First-principles data

At the r2SCAN meta-GGA level, intermetallic YRh5 [#191] (remark: metallic, and in good metals electrons carry most of the heat) shows a K/μ of 2.44, a P-wave velocity VP of 5.53 km s⁻¹, a speed of sound (transverse waves) of 2.84 km s⁻¹, a mean acoustic wave velocity of 3.18 km s⁻¹, a ΘD of 371 K and a minimum lattice contribution to the thermal conductivity of 0.96 W/(m K).
According to r2SCAN meta-GGA, SrRh2InGe (strontium rhodium indium germanide) [#129] has a Bader partial charge averaged over Sr sites of 1.40 e, a Bader partial charge averaged over Rh sites of -0.85 e, a Bader partial charge averaged over In sites of 0.27 e and a Bader partial charge averaged over Ge sites of 0.03 e.